Rh$_{2}$Nb$_{3}$Ta$_{3}$ (space group Pmm2) by r2SCAN => second-order elastic constant C$_{44}$ 78.2 GPa, second-order elastic constant C$_{55}$ 80.8 GPa, second-order elastic constant C$_{66}$ 79.9 GPa
BaSn2O3 (space group Imma) by r2SCAN => second-order elastic constant C$_{44}$ 4.6 GPa, second-order elastic constant C$_{55}$ 1.7 GPa, second-order elastic constant C$_{66}$ 25.1 GPa
K$_{2}$NaN$_{3}$H$_{6}$ (space group P4$_{2}$/m) by r2SCAN => second-order elastic constant C$_{16}$ -1.0 GPa
C$_{3}$HClS$_{3}$ (space group P2$_{1}$/c) by r2SCAN+rVV10 => second-order elastic constant C$_{46}$ 1.5 GPa
InLa$_{5}$Te$_{8}$ (space group I-4) by r2SCAN+rVV10 and r2SCAN => second-order elastic constant C$_{11}$ 96.9 GPa, second-order elastic constant C$_{12}$ 24.0 GPa, second-order elastic constant C$_{13}$ 27.0 GPa, second-order elastic constant C$_{33}$ 103 GPa, second-order elastic constant C$_{44}$ 22.3 GPa, second-order elastic constant C$_{66}$ 18.8 GPa
AlYBaS$_{4}$ (space group P2$_{1}$/m) by r2SCAN+rVV10 (remark: elastically unstable) => second-order elastic constant C$_{46}$ -7.1 GPa
ScZr2Bi (space group Cmcm) by r2SCAN => second-order elastic constant C$_{11}$ 111 GPa, second-order elastic constant C$_{12}$ 48.9 GPa, second-order elastic constant C$_{13}$ 71.7 GPa, second-order elastic constant C$_{22}$ 161 GPa, second-order elastic constant C$_{23}$ 50.7 GPa, second-order elastic constant C$_{33}$ 111 GPa
IrRuO$_{4}$ (space group Cmmm) by r2SCAN => second-order elastic constant C$_{11}$ 532 GPa, second-order elastic constant C$_{12}$ 69.8 GPa, second-order elastic constant C$_{13}$ 197 GPa, second-order elastic constant C$_{22}$ 514 GPa, second-order elastic constant C$_{23}$ 204 GPa, second-order elastic constant C$_{33}$ 628 GPa
LiSi$_{2}$B (space group P4$_{2}$/nmc) by r2SCAN => second-order elastic constant C$_{11}$ 255 GPa, second-order elastic constant C$_{12}$ 29.0 GPa, second-order elastic constant C$_{13}$ 45.2 GPa, second-order elastic constant C$_{33}$ 229 GPa, second-order elastic constant C$_{44}$ 95.2 GPa, second-order elastic constant C$_{66}$ 71.5 GPa
Pd$_{3}$Se (space group Cmcm) by r2SCAN => second-order elastic constant C$_{11}$ 206 GPa, second-order elastic constant C$_{12}$ 151 GPa, second-order elastic constant C$_{13}$ 102 GPa, second-order elastic constant C$_{22}$ 213 GPa, second-order elastic constant C$_{23}$ 102 GPa, second-order elastic constant C$_{33}$ 90.3 GPa
SnP$_{2}$N$_{4}$ (space group Cmm2) by r2SCAN => second-order elastic constant C$_{44}$ 79.6 GPa, second-order elastic constant C$_{55}$ 85.4 GPa, second-order elastic constant C$_{66}$ 53.4 GPa
delta′-Ti2N (space group I41/amd) by r2SCAN => second-order elastic constant C$_{11}$ 401 GPa, second-order elastic constant C$_{12}$ 135 GPa, second-order elastic constant C$_{13}$ 92.0 GPa, second-order elastic constant C$_{33}$ 316 GPa, second-order elastic constant C$_{44}$ 122 GPa, second-order elastic constant C$_{66}$ 76.3 GPa
C$_{10}$H$_{20}$N$_{2}$O$_{6}$ (space group P2$_{1}$/c) by r2SCAN+rVV10 => second-order elastic constant C$_{46}$ -6.3 GPa
PtRh$_{4}$Y$_{2}$B$_{4}$ (space group Fmmm) by r2SCAN => second-order elastic constant C$_{11}$ 383 GPa, second-order elastic constant C$_{12}$ 105 GPa, second-order elastic constant C$_{13}$ 110 GPa, second-order elastic constant C$_{22}$ 289 GPa, second-order elastic constant C$_{23}$ 156 GPa, second-order elastic constant C$_{33}$ 378 GPa
BaAgS$_{2}$O$_{8}$ (space group P-1) by r2SCAN => second-order elastic constant C$_{11}$ 118 GPa, second-order elastic constant C$_{12}$ 38.1 GPa, second-order elastic constant C$_{13}$ 44.1 GPa, second-order elastic constant C$_{22}$ 76.1 GPa, second-order elastic constant C$_{23}$ 36.3 GPa, second-order elastic constant C$_{33}$ 63.6 GPa
AlCu$_{2}$SrSi (space group Imm2) by r2SCAN => second-order elastic constant C$_{44}$ 48.6 GPa, second-order elastic constant C$_{55}$ 58.0 GPa, second-order elastic constant C$_{66}$ 32.8 GPa